Computed values

r²SCAN + SOC gives Cs2Pt3S4 (space group Fmmm, #69) an undoped thermopower S at 900 K with relaxation time inversely proportional to the DOS of -159 μV K⁻¹. DFT-LDA gives CaInAlSe4 (space group I-4) (+2% biaxial strain in the (100) plane) a conduction-band effective mass of 0.24 m_0. r2SCAN meta-GGA predicts that BaCu2F7 (space group C2/c, #15) (at a temperature of 300 K) has a 50% quantile of the κL-weighted phonon frequency distribution of 45 1/cm and a 90% quantile of the κL-weighted phonon frequency distribution of 139 1/cm. HISS gives RbNa2SbO4 (space group I-42m, #121) (+3% equibiaxial strain in (001)) a computed lowest direct band-gap energy E_dir of 5.226 eV. r2SCAN meta-GGA gives Hf6NbSn2 (space group P-62m, #189) a C11 of 187 GPa, a C12 of 82.4 GPa, a C13 of 92.6 GPa, a C33 of 121 GPa and a C44 of 76.2 GPa. MACE-MPA-0 (machine-learned potential) predicts that MnRh2Ga (space group Fm-3m, #225) (+1.5% uniaxial deformation along [001]) has a lowest optical-branch frequency at the BZ center (negative for an imaginary mode) of 177.1 1/cm. r2SCAN meta-GGA gives Mg2Hf2HgB7 (space group P-3m1) a volume per atom of 11.2 A^3/atom. r2SCAN meta-GGA gives DyZnTl (space group P63/mmc, #194) an ε2 at 0.5 eV excluding the intraband (Drude) term of 82, an ε2 at 0.75 eV excluding the intraband (Drude) term of 44, an ε2 at 1 eV excluding the intraband (Drude) term of 20, an ε2 at 1.25 eV excluding the intraband (Drude) term of 24, an ε2 at 1.5 eV excluding the intraband (Drude) term of 24 and an ε2 at 2 eV excluding the intraband (Drude) term of 16. r2SCAN meta-GGA predicts that Ba4AlGe3 (space group Pmm2) has a Fermi-level density of states of 0.28 per eV per atom. r2SCAN meta-GGA predicts that LuRuGe (space group Pnma, #62) has an avg. Bader charge (Lu) of 1.60 e, an avg. Bader charge (Ru) of -1.06 e and an avg. Bader charge (Ge) of -0.54 e. r2SCAN meta-GGA gives BaWAs3 (space group C2/m) (at 4.5 GPa) (remark: doubtful: two programs disagree under PBEsol) a longest center-to-vertex distance in the As coordination polyhedron of 2.544 angstrom. r2SCAN meta-GGA gives Au2TaF3 (space group C2/m) a formation energy from the elements of -1.96 eV per atom.